Simulation summary

Pr2Nd3Se6 [C2/m]; r²SCAN; width of the transparency window above the lowest plasmon: 0.78 eV; hyperbolic bandwidth: 0.00 eV; CIELAB chroma: 29; color coordinate L*: 33; redness (a*): 13; colour coordinate b*: -26